## rhombohedral LaGaO3 [R-3c], Nd_La, 12.5% Nd
DFT-PBEsol results
unit cell dimension a: 5.517 Å
lattice constant c: 13.25 Å
avg. dopant–NN distance (3 neighbors): 2.351 Å
lattice volume change on a per-atom basis: -0.362 %